Computed values

compound	symmetry	functional	result
CH5NO2	Pc	PET-MAD-S 1.6+D3(BJ) (machine-learned potential)	cell volume (Z = 2) 152.5 Å³; volume per atom 8.472 Å³
SrYIr4	F-43m	N12-SX	cell volume V 443.6 Å³; number of atoms in the cell 24